Calculated properties

SevenNet-l3i5 (machine-learned potential) run on Nb2Ni [P4/nmm] finished: elastic constant C44 = 45.71 GPa, Poisson's ratio (Hill average) = 0.403, longitudinal speed of sound in a polycrystal = 5.798 km/s, transverse speed of sound in a polycrystal = 2.340 km/s, elastic Debye temperature = 312.6 K
r²SCAN run on Zr2NiRhCu2In2 [P-4m2] finished: field gradient's asymmetry (Rh) = 0.00, field gradient Vzz (In) = -0.89 ×10²¹ V/m², field gradient's asymmetry (In) = 0.01, quadrupole coupling size (In) = 16.7 MHz, highest NQR line (In) = 2.78 MHz
r²SCAN run on Li4PaU3S8 [R-3m] finished: net moment = 0.0 μB per atom
MS1 run on (010) In5NP3As surface [Cm], slab thickness = 4.0 Å finished: surface electron affinity = 3.6 eV